Formula  Symmetry  Method  Remark  Magnetic moment [μB/formula unit]
Na2MgMoO4  Pmn21  r2SCAN  -  0.00
intermetallic Fe₂CoCu  #225  r2SCAN  -  7.79
barium yttrium manganese oxide Ba₂YMn₃O₈  #123  r²SCAN+U  -  0.00
manganese iron selenide MnFeSe₄  #10  r²SCAN+rVV10  -  3.09
MnCoNi10  C2/m  PBEsol  another spin order may be lower  10.98
intermetallic K₃In₃Bi₂  #63  r2SCAN  -  0.00
intermetallic U₂Ni₂Sn  #127  PBEsol  other calculations of this phase find no net moment  1.73
intermetallic Ag₃Fe  #225  PBE  another spin order may be lower  3.03
titanium vanadium oxide TiV₃O₆  #146  r²SCAN+rVV10  other calculations of this phase find no net moment  7.0
α-manganese telluride  -  r²SCAN+rVV10  -  0.00
stannite-type copper manganese tin selenide  -  PBEsol  other calculations of this phase find no net moment  4.71
Cs2SiSe3  C2/m  r2SCAN  -  0.00
intermetallic FePtCo₆  #123  PBEsol  another spin order may be lower  12.80
barium strontium iron oxide BaSrFe₂O₆  #225  r2SCAN  another spin order may be lower  7.98
intermetallic Mn₂AuPdNi₄  #47  PBEsol  another spin order may be lower  9.60
SrBa₃Sb₂O₉  #2  r2SCAN  -  0.00
CrFe₅Ni₃Li₆O₁₅  #15  r²SCAN+U  -  0.00
rubidium copper americium sulfide RbCuAmS₃  #63  r²SCAN+rVV10  -  0.00
NaCl-type neptunium monophosphide  -  r2SCAN  -  3.81
gadolinium iron cobalt germanide GdFe₂CoGe₂  #191  PBE+U  another spin order may be lower  4.99
lithium copper titanium sulfide LiCu₃TiS₄  #42  r²SCAN+rVV10  -  0.00
magnesium silicon arsenide (MgSiAs₂)  #33  r²SCAN+rVV10  -  0.00
intermetallic FeCo₂Pt₅  #74  SOGGA  another spin order may be lower  8.78
Ir₂Rh₄Pt₃Ni₃O₁₈  #55  r²SCAN+U  -  1.94